Simulation summary

r²SCAN+rVV10 gives GaAs (P42/mnm) a field gradient Vzz (Ga) of 2.56 ×10²¹ V/m², a field gradient's asymmetry (Ga) of 0.18, a quadrupole coupling size (Ga) of 10.6 MHz, a highest NQR line (Ga) of 5.32 MHz, a field gradient Vzz (As) of -0.25 ×10²¹ V/m² and a field gradient's asymmetry (As) of 0.00.